Calculated properties

Formula & Symmetry & Functional & Remark & Result \\
\hline
Rh6Te & P4/mmm & DFT (PBE) & - & unit cell volume 113.0 Å³; number of formula units Z 1; volume per atom 16.14 Å³ \\
Mg2Cu6C & Fm-3m & r2SCAN meta-GGA & - & unit cell volume 443.8 Å³; number of formula units Z 4 \\
alpha-SrSiO3 & - & DFT (PBEsol) & - & unit cell volume 889.5 Å³; number of atoms in the cell 60 \\
NaSb3O4I2 & P1 & r2SCAN meta-GGA & - & unit cell volume (10 atoms) 231.1 Å³ \\
KrCl2 & P42/mnm & rVV10 & - & unit cell volume 243.9 Å³; number of formula units Z 2 \\
1H-CaAlSi & P-6m2 & DFT (PBE) & - & unit cell volume 67.08 Å³; number of atoms in the cell 3 \\
ScIn2GaO6 & R3 & DFT (PBE) & - & unit cell volume (hexagonal axes, 30 atoms) 362.4 Å³; volume per atom 12.08 Å³ \\
KVS2 & R3m & PET-OMat-S (machine-learned potential) & - & unit cell volume (hexagonal axes, 12 atoms) 250.7 Å³ \\
L12 CrNi3 & Pm-3m & HSE06 hybrid DFT & doubtful & unit cell volume (Z = 1) 45.92 Å³; volume per atom 11.48 Å³ \\
Zn2STe & P3m1 & N12 & - & unit cell volume 94.23 Å³; number of atoms in the cell 4 \\
Mn4GeS8 & F-43m & PET-OMat-S (machine-learned potential) & - & unit cell volume 852.3 Å³; number of atoms in the cell 52 \\
Ga6Si5 & R-3c & PET-MAD-S 1.6 (machine-learned potential) & - & unit cell volume (hexagonal axes, 66 atoms) 1249 Å³ \\
ZnS & P3m1 & HSE06 hybrid DFT & - & unit cell volume (20 atoms) 399.3 Å³; volume per atom 19.96 Å³ \\
MoTc4Si3 & I4/mcm & r2SCAN meta-GGA & - & unit cell volume 430.1 Å³; number of formula units Z 4 \\
InScAl2N4 & Pm & PET-OMAD-S+D3(BJ) (machine-learned potential) & - & unit cell volume 98.78 Å³; number of formula units Z 1 \\
CsPbTlCl6 & P312 & MACE-MPA-0 (machine-learned potential) & - & unit cell volume (Z = 1) 371.2 Å³ \\
NbWC2 & Pmm2 & PET-MAD-S 1.6 (machine-learned potential) & - & unit cell volume 44.41 Å³; number of formula units Z 1 \\
NaOH & P2_1/m & PET-MAD-S 1.6+D3(BJ) (machine-learned potential) & - & unit cell volume (6 atoms) 57.46 Å³ \\
Li3SbS3 & R-3 & MACE-MPA-0 (machine-learned potential) & - & unit cell volume (hexagonal axes, 42 atoms) 870.3 Å³ \\
RaPb2Se3 & Immm & r²SCAN+rVV10 & - & unit cell volume 388.3 Å³; number of formula units Z 2 \\
CsRbPb2I6 & P4/mmm & DFT (PBEsol) & - & unit cell volume (10 atoms) 489.9 Å³ \\
AuGaTe2 & I-42d & optB88-vdW & - & unit cell volume 507.9 Å³; number of formula units Z 4; volume per atom 31.75 Å³ \\
GaBr2I & P6_3/mmc & SevenNet-l3i5 (machine-learned potential) & - & unit cell volume 322.3 Å³; number of formula units Z 2; volume per atom 40.29 Å³ \\
CsHgOBr & Pnma & r²SCAN+rVV10 & - & unit cell volume 449.1 Å³; number of atoms in the cell 16 \\
Li6Al2GeO8 & P-1 & r2SCAN meta-GGA & - & unit cell volume (Z = 2) 341.7 Å³ \\
Ag24Sb7CS32 & Cm & r²SCANh & - & unit cell volume (Z = 2) 2998 Å³ \\
ZnCu & Fd-3m & r²SCAN+SOC & - & unit cell volume 399.8 Å³; number of atoms in the cell 32 \\
TaW & Cmmm & PET-OMat-S (machine-learned potential) & - & unit cell volume 68.29 Å³; number of atoms in the cell 4 \\
LiCo3O4 & C2/m & r²SCAN+U & - & unit cell volume 146.7 Å³; number of atoms in the cell 16 \\
CuGePTe & R3m & HSE06 hybrid DFT & - & unit cell volume (hexagonal axes) 277.1 Å³; number of formula units Z 3 \\
SnGeSi2O8 & P1 & DFT (PBE) & - & unit cell volume 245.7 Å³; number of formula units Z 1 \\
MgSi & P21/m & DFT (PBEsol) & - & unit cell volume (4 atoms) 75.56 Å³ \\